- NbMoPt4Si6 (space group Pm): MACE-MPA-0 (machine-learned potential) unit cell volume (Z = 1) 180.2 Å³
- CsCaHCl₂ (space group P4/mmm, No. 123): r2SCAN+rVV10 unit cell volume 134.2 Å³, number of formula units Z 1, volume per atom 26.84 Å³
- RhCu5Au2 (space group I4/mmm): r²SCAN cell volume 213.4 Å³, number of atoms in the cell 16, volume per atom 13.34 Å³
- Zn₂Ga₃Al₆ (space group R3̄m, No. 166): r²SCAN unit cell volume (hexagonal axes) 528.3 Å³, number of atoms in the cell 33
- CsTaS3 (space group P63mc): r²SCAN cell volume V (Z = 2) 287.7 Å³, volume per atom 28.77 Å³
- ZnBeSe2 (space group I-42d): PET-MAD-S 1.6+D3(BJ) (machine-learned potential) unit cell volume 310.2 Å³, number of formula units Z 4, volume per atom 19.39 Å³
- HfNbZn₂ (space group Fm3̄m, No. 225): r²SCAN volume of the conventional unit cell 268.7 Å³, number of atoms in the cell 16
- PrSeCl (space group Pnma, No. 62): GGA-PBE unit cell volume 299.6 Å³, number of formula units Z 4
- KLiAgVTe₄ (space group I4̄, No. 82): HSE cell volume (Z = 2) 531.9 Å³
- TaWCoAl₆ (space group P2, No. 3): GGA-PBEsol cell volume (Z = 1) 133.8 Å³
- In₂Ga₄PSb₅ (space group P3m1, No. 156): PET-MAD-S 1.6 (machine-learned potential) unit cell volume (12 atoms) 353.5 Å³
- KNaCaSn (space group F4̄3m, No. 216): r²SCAN volume of the unit cell (Z = 4) 489.9 Å³